* Sc2GeTe4 (Fd-3m), Ge vacancy: a hydrogen-like model (on r2SCAN+rVV10's band mass) (remark: a hydrogen-like estimate) defect acceptor level above the VBM (DD-RSH-CAM) 0.01 eV, deepest defect level from the nearest band edge (DD-RSH-CAM) 0.04 eV